Calculated properties

r²SCAN predicts that BaY₃F₁₁ (barium yttrium fluoride) [P1̄] has an effective mass of electrons of 7.20 m_0.
r²SCAN predicts that FeRuP₄ (iron ruthenium phosphide) [P2/m] has an effective mass of electrons of 1.20 m_0.
GGA-PBEsol predicts that wurtz-stannite AgCd₂GaS₄ (-3.6% uniaxial strain along [001]) has an effective mass of electrons of 0.13 m_0.
r2SCAN+U+rVV10 predicts that In2GaCrCl6 [R-3] has an effective mass of electrons of 3.00 m_0.